Simulation summary

## Mn5Co6Ga in Cmmm
r2SCAN results
total spin moment per formula unit: 20.06 μB

## Sc2MnAuC in P4/mmm
r2SCAN results
remark: not the ground state; doubtful
total spin moment per formula unit: 3.16 μB

## Ca4CuAg3Co2O4S4 in C222
PBEsol results
remark: doubtful; another spin order may be lower
total spin moment per formula unit: 3.78 μB

## Ca6Zn2In in P-62m
r²SCAN+rVV10 results
total spin moment per formula unit: 0.00 μB